Calculated properties

CaSc2Cu9 (R-3m) by r2SCAN => unscreened free-electron (Drude) plasma energy 4.39 eV, minimum unscreened plasma energy over polarizations 4.28 eV, energy of the lowest plasmon mode 9.64 eV, plasmonic FOM (−Re ε/Im ε) at 633 nm 0.89, absorptance averaged over the solar spectrum in the opaque limit 30 %, visible light transmittance of a 10 nm film 36 %